Task: estimate the r2SCAN result for a (100) slab of MnGaAl intermetallic (space group No. 131) (terminated by Mn2GaAl over GaAl and, on the other side, terminated by GaAl over Mn2GaAl).
Answer: mean surface energy γ 1.43 J/m² and mean surface stress (f_xx + f_yy)/2 (tension positive) -0.3 N/m

Task: estimate the r2SCAN result for strontium lanthanum yttrium sulfide (SrLa2YS4) (space group No. 10).
Answer: electronic density of states at the Fermi level N(E_F) 0.43 per eV per atom

Task: estimate the r2SCAN result for Sr4Ta3VO12 (space group I41/a).
Answer: volume per atom 12.8 Å³ per atom

Q: What does r2SCAN with HSE06 band edges give for an interstitial Li atom (Li_{i}) in Bi2O2(SO4) (space group No. 15) (at the allowed chemical potentials that minimize its formation energy) (remark: further charges may be stable)?
A: The formation energy E_f of the defect with charge +1 for a Fermi level at the top of the valence band is -0.81 eV.